DFT results

Within r2SCAN+rVV10, Zn(0001) in contact with ZnO(11−20) is found to have an interfacial distance of 2.08 Å.
Within r2SCAN+rVV10, Ir(111) in contact with MgCO3(10−14) is found to have an interfacial distance of 2.40 Å.
Within r2SCAN+rVV10, TiN(001) on ZrO2(−111) (baddeleyite structure) is found to have an interfacial distance of 1.82 Å.
Ni(111) in contact with rutile-type SiO2(100) was studied in r2SCAN+rVV10, where its interfacial distance equals 1.92 Å.
Within r2SCAN+rVV10, Cr(110) on ScPO4(100) (zircon structure) is found to have an interfacial distance of 1.84 Å.
Within r2SCAN+rVV10, Zr(0001) in contact with Mg-terminated KMgF3(001) is found to have an interfacial distance of 2.47 Å.
Ru(0001) on Ga2O3(01−12) (corundum structure) was studied in r2SCAN+rVV10, where its interfacial distance equals 2.02 Å.
Pt(111) in contact with Sc2Si2O7(110) was studied in r2SCAN+rVV10, where its interfacial distance equals 2.13 Å.
Within r2SCAN+rVV10, Rh(111) on TiO2-ended BaTiO3(001) (cubic perovskite structure) is found to have an interfacial distance of 2.04 Å.
Rh(111) in contact with Ti2N(111) was studied in r2SCAN+rVV10, where its interfacial distance equals 2.11 Å.
Within r2SCAN+rVV10, TiN(001) in contact with bixbyite-type In2O3(110) is found to have an interfacial distance of 1.91 Å.
Ir(001) on TaN(10−11) (ε-TaN structure) was studied in r2SCAN+rVV10, where its interfacial distance equals 1.53 Å.
Cu(111) in contact with BeO(10−10) was studied in r2SCAN+rVV10, where its interfacial distance equals 2.31 Å.
Al(111) in contact with MoO2(−101) was studied in r2SCAN+rVV10, where its interfacial distance equals 1.40 Å.
Within r2SCAN+rVV10, antimonene monolayer supported on TaN(100) (remark: the sheet didn't stay whole) is found to have an interlayer distance of 2.80 Å, a contact work function of 3.14 eV and a VL shift on addition of the two-dimensional layer of 0.871 eV.
Within r2SCAN+rVV10, CuZn(110) in contact with Si2N2O(010) is found to have an interfacial distance of 1.67 Å.
Rh(001) on CaTiO3(001) (orthorhombic perovskite structure) was studied in r2SCAN+rVV10, where its interfacial distance equals 1.95 Å.
Within r2SCAN+rVV10, Mo(110) in contact with rutile-type TiO2(110) is found to have an interfacial distance of 1.37 Å.
Within r2SCAN+rVV10, Ga(010) in contact with LiNbO3(11−20) is found to have an interfacial distance of 1.69 Å.
Within r2SCAN+rVV10, Ag(111) on BeO(10−10) (wurtzite structure) is found to have an interfacial distance of 2.64 Å.
Cr(110) on Zr-ended CaZrO3(010) (orthorhombic perovskite structure) was studied in r2SCAN+rVV10, where its interfacial distance equals 1.46 Å.
Within r2SCAN+rVV10, Mo(110) in contact with Ca-terminated CaZrO3(010) is found to have an interfacial distance of 2.36 Å.
Co(0001) in contact with tetragonal zirconia-type ZrO2(101) was studied in r2SCAN+rVV10, where its interfacial distance equals 1.75 Å.
K(110) in contact with baddeleyite-type HfO2(−111) was studied in r2SCAN+rVV10, where its interfacial distance equals 1.92 Å.
Mo(110) in contact with NaTaO3(120) was studied in r2SCAN+rVV10, where its interfacial distance equals 1.29 Å.
Within r2SCAN+rVV10, Pd(001) in contact with LaAlO3(10−14) is found to have an interfacial distance of 1.74 Å.
Within r2SCAN+rVV10, Fe(110) on Y2SiO5(−111) (X2 oxyorthosilicate structure) is found to have an interfacial distance of 1.70 Å.
Within r2SCAN+rVV10, Zn(0001) on YF3(010) (β-YF3 structure) is found to have an interfacial distance of 2.81 Å.
AgMg(110) in contact with ZrC(110) was studied in r2SCAN+rVV10, where its interfacial distance equals 2.13 Å.
Rh(111) in contact with W2B(101) was studied in r2SCAN+rVV10, where its interfacial distance equals 1.86 Å.
Within r2SCAN+rVV10, Au(001) on ZnF2(110) (rutile structure) is found to have an interfacial distance of 2.09 Å.
Within r2SCAN+rVV10, Cr(110) on CaF2(111) (fluorite structure) is found to have an interfacial distance of 1.83 Å.